{"formula": "CaAu2Zn2", "sg": "I4/mmm", "xc": "r2SCAN meta-GGA", "N(EF) with SOC [per eV per atom]": 0.33}
{"formula": "Pd₄Ag₃Au₄", "sg": "Immm, No. 71", "xc": "r2SCAN meta-GGA", "N(EF) with SOC [per eV per atom]": 0.37}
{"formula": "Sr₂PdPt₂", "sg": "C2/c, No. 15", "xc": "r2SCAN meta-GGA", "N(EF) with SOC [per eV per atom]": 0.36}
{"formula": "TaNbS", "sg": "P4/nmm, No. 129", "xc": "r2SCAN meta-GGA", "N(EF) with SOC [per eV per atom]": 0.58, "cohesive energy per atom with spin-orbit coupling (SOC) [eV/atom]": 6.37}
{"formula": "Ni₃FeSn₂(PO₄)₆", "sg": "R3, No. 146", "xc": "r2SCAN+U", "N(EF) with SOC [per eV per atom]": 0.25}
{"formula": "Ti₂IrAl", "sg": "F-43m, No. 216", "xc": "r2SCAN meta-GGA", "N(EF) with SOC [per eV per atom]": 0.55, "cohesive energy per atom with spin-orbit coupling (SOC) [eV/atom]": 5.60}
{"formula": "Sr2MnRh4Sb3", "sg": "P-4m2", "xc": "r2SCAN meta-GGA", "N(EF) with SOC [per eV per atom]": 0.54}
{"formula": "Y₄Ni₃Sn", "sg": "Pmm2, No. 25", "xc": "r2SCAN meta-GGA", "N(EF) with SOC [per eV per atom]": 0.79}
{"formula": "Pd8InSb2", "sg": "Cm", "xc": "r2SCAN meta-GGA", "N(EF) with SOC [per eV per atom]": 0.38}
{"formula": "SrAu₃Al₃", "sg": "P2₁/m, No. 11", "xc": "r2SCAN meta-GGA", "N(EF) with SOC [per eV per atom]": 0.36}
{"formula": "Y₂SnC", "sg": "R-3m, No. 166", "xc": "r2SCAN meta-GGA", "N(EF) with SOC [per eV per atom]": 0.27}
{"formula": "LaCoHf₂N₄", "sg": "Cmcm, No. 63", "xc": "r2SCAN meta-GGA", "N(EF) with SOC [per eV per atom]": 0.23, "cohesive energy per atom with spin-orbit coupling (SOC) [eV/atom]": 6.47}
{"formula": "La6SbAs2S3", "sg": "C2/m", "xc": "r2SCAN+rVV10", "N(EF) with SOC [per eV per atom]": 0.38}
{"formula": "NaAm₂S₃", "sg": "Immm, No. 71", "xc": "r2SCAN meta-GGA", "N(EF) with SOC [per eV per atom]": 0.83}
{"formula": "NiCr2Te4", "sg": "Fd-3m", "xc": "r2SCAN meta-GGA", "N(EF) with SOC [per eV per atom]": 0.59}
{"formula": "Sc₃Ir₄P₄", "sg": "Immm, No. 71", "xc": "r2SCAN meta-GGA", "N(EF) with SOC [per eV per atom]": 0.35, "cohesive energy per atom with spin-orbit coupling (SOC) [eV/atom]": 5.75}